formula	space group	case	functional	result
Rh6GaSn	No. 65	-	r2SCAN	V/N 14 Å³/atom
In6WO12	No. 148	biaxial ε∥ = +1.5%, (11-20) plane	HSE06	computed energy gap 3.5 eV
La8AsSe3S4	No. 166	-	r²SCAN+rVV10	La 5d electron count per atom (filled states) 2.1; La 4f electron count per atom (filled states) 0.2; occupied La 4f band centre relative to EF -2.39 eV; As 4s electron count per atom (filled states) 1.4; occupied As 4s band centre relative to EF -10.64 eV; As 4p electron count per atom (filled states) 3.7
MnV3Se6	No. 146	-	r2SCAN	total magnetic moment per atom 1.0 μ_B/atom
BaLaCrO4	No. 107	-	r²SCAN+U	total magnetic moment per atom 0.0 μ_B/atom
Ti2Ta3W2	No. 12	-	r2SCAN	computed energy gap 0.0 eV
GaPSe4	No. 20	-	HSE06	computed energy gap 1.9 eV
Mg2V(PO4)(P2O7)	P21/c	-	r²SCAN+U	VB1–VB2 splitting in the spin channel of the VBM 0.00 eV; splitting between the highest spin-up and highest spin-down valence states 1.33 eV
P63/mmc Ti2AlN(0001) on 4H SiC(0001)A, fit 2	-	-	r²SCAN+rVV10	shortest interfacial contact distance 2.19 Å
Zr4NiGe	No. 97	-	r2SCAN	optical reflectivity R at 450 nm 53 %; optical reflectivity R at 550 nm 51 %; optical reflectivity R at 633 nm 58 %; optical reflectivity R at 650 nm 60 %
V2GaC	No. 166	-	r2SCAN	V/N 12 Å³/atom
MgTa2Pd9	I4/mmm	-	r2SCAN	ratio of absorption cross-section to particle volume for a small sphere suspended in water at wavelengths of 400 to 700 nm 9.1 μm²/μm³; ratio of absorption cross-section to particle volume for a small sphere suspended in water at wavelengths of 700 to 1350 nm 3.5 μm²/μm³